* Sc3GeTe2 in Immm, on the lattice of Sc3SiTe2: DFT (r2SCAN) average distance from each atom to its closest neighbor 2.783 Å, average Ge-site bond length (6 nearest neighbors) 2.746 Å
* Nb2SiC in P6_3/mmc, in the Nb2AlC lattice: DFT (r2SCAN) average distance from each atom to its closest neighbor 2.366 Å, average Si-site bond length (12 nearest neighbors) 2.963 Å
* LuKTe2 in R-3m, in the KSmTe2 lattice: DFT-PBEsol average distance from each atom to its closest neighbor 3.203 Å, average Lu-site bond length (6 nearest neighbors) 3.082 Å
* K2CdGeS4 in C2, on the lattice of K2CdSnS4: DFT (r2SCAN) average distance from each atom to its closest neighbor 2.529 Å, average Ge-site bond length (4 nearest neighbors) 2.240 Å
* Pd2BaP4 in I4/mmm, (100) slab, 13.6 Å thick film: DFT (r2SCAN) average distance from each atom to its closest neighbor 2.387 Å, slab thickness between the outermost nuclei 13.41 Å, shortest interatomic contact 2.173 Å
* ZnAl3, (110) film, about 8 Å thick ({100} on the underlying cubic axes), with In for the outermost Al: DFT-PBEsol average distance from each atom to its closest neighbor 2.740 Å, thickness t measured between outermost atomic centres 7.340 Å, nearest-neighbour distance from a substitution site to the rest of the slab 2.761 Å
* InAlS2 in C2/c, on the lattice of InAlSe2: DFT-PBEsol average distance from each atom to its closest neighbor 2.460 Å, average S-site bond length (2 nearest neighbors) 2.294 Å
* SnHgAg2STe3 in Cm, (010) in-plane biaxial strain of +1.6%, no out-of-plane cell relaxation: DFT (r2SCAN) average distance from each atom to its closest neighbor 2.658 Å, shortest S–neighbor distance in the first coordination shell 2.450 Å, d_max from S to its first coordination shell 2.874 Å
* MgRhCoSi in F-43m, (110) surface, 4.1 Å film: DFT (r2SCAN) average distance from each atom to its closest neighbor 2.417 Å, slab thickness between the outermost nuclei 3.071 Å, shortest interatomic contact 2.320 Å
* Pd3Ir2Co in R32, in the CoNi2Pd3 lattice: DFT-PBEsol average distance from each atom to its closest neighbor 2.588 Å, average Ir-site bond length (12 nearest neighbors) 2.626 Å
* La2WO6 in Pmn21, (100) surface, 11.0 Å film: hybrid DFT (HSE06) average distance from each atom to its closest neighbor 1.984 Å, slab thickness between the outermost nuclei 10.63 Å, shortest interatomic contact 1.772 Å
* Ti4PAsBiSb in P2/m, (001) in-plane biaxial strain of +3%, no out-of-plane cell relaxation: DFT (r2SCAN) average distance from each atom to its closest neighbor 2.592 Å, shortest P–neighbor distance in the first coordination shell 2.424 Å, d_max from P to its first coordination shell 2.474 Å
* C49 hafnium digermanide, (110) slab, 11.0 Å thick film: DFT (r2SCAN) average distance from each atom to its closest neighbor 2.622 Å, slab thickness between the outermost nuclei 9.487 Å, shortest interatomic contact 2.544 Å
* ordered GaTeCl0.5Br0.5 in Cm, in the Al2Te2ClBr lattice: HSE06+D3 average distance from each atom to its closest neighbor 2.366 Å, mean first-shell distance ⟨R⟩ for the Ga site 2.225 Å
* Ni3Mn in I4/mmm, (100) slab, 5.2 Å thick film: DFT-PBEsol (remark: not the ground state) average distance from each atom to its closest neighbor 2.431 Å, slab thickness between the outermost nuclei 3.658 Å, shortest interatomic contact 2.390 Å
* TaO2 in P21/c, (010) surface, 4.8 Å film: hybrid DFT (HSE06) average distance from each atom to its closest neighbor 1.918 Å, slab thickness between the outermost nuclei 4.709 Å, shortest interatomic contact 1.893 Å